InAlO<sub>3</sub> (No. 155)
functional: MACE-MPA-0+D3(BJ) (machine-learned potential)
volume of the unit cell (hexagonal axes): 319.5 Å³
number of formula units Z: 6

Cs<sub>2</sub>TlMnCl<sub>6</sub> (No. 225)
functional: r²SCAN+rVV10
volume of the unit cell: 1183 Å³
number of formula units Z: 4

LiLa<sub>2</sub>NbO<sub>6</sub> (No. 146)
functional: BEEF-vdW
volume of the unit cell (hexagonal axes, Z = 3): 389.7 Å³
volume per atom: 12.99 Å³

Sc<sub>5</sub>ZrN<sub>4</sub> (No. 164)
functional: DFT-r2SCAN
volume of the unit cell (Z = 1): 142.8 Å³